| Compound | Symmetry | Method | Result |
|---|---|---|---|
| rhombohedral Mg₄Zn₃O₇ | R3̄m | GGA-PBEsol | volume of the conventional unit cell (hexagonal axes, Z = 3) 399.5 Å³; volume per atom 9.512 Å³ |
| monoclinic Cd₂Zn₂STe₃ | Cm | PBE+D3 | unit-cell volume 467.0 Å³; number of formula units Z 2; volume per atom 29.18 Å³ |
| cubic RbSrBr₃ | Pm3̄m | r2SCAN+rVV10 | volume of the unit cell (5 atoms) 205.1 Å³; volume per atom 41.02 Å³ |
| alpha-PdBi2 | C2/m | r2SCAN+rVV10 | unit cell volume 301.3 Å³; number of formula units Z 4; volume per atom 25.11 Å³ |
| Zr4TaAl | Amm2 | EAM (force field) | unit cell volume 262.0 Å³; number of formula units Z 2 |
| KRuO3 | P21/c | HSE | cell volume V (20 atoms) 403.7 Å³; volume per atom 20.18 Å³ |
| rhombohedral NaBiS₂ | R3̄m | WC | unit-cell volume (hexagonal axes, 12 atoms) 359.4 Å³ |
| tetragonal Ac₄Cd₄AsP₃O₄ | I4mm | GGA-PBEsol | volume of the conventional unit cell (32 atoms) 660.8 Å³ |
| trigonal CdCrIO₆ | P312 | r2SCAN+U | unit-cell volume (Z = 1) 109.3 Å³ |
| tetragonal NbPd₄ | I4/m | LDA | cell volume 145.4 Å³; number of formula units Z 2 |
| tetragonal RhIn₂ | I4/mcm | WC | unit cell volume 237.9 Å³; number of atoms in the cell 12 |
| cubic TiMo₂Cr | F4̄3m | r²SCAN | conventional cell volume (Z = 4) 237.8 Å³ |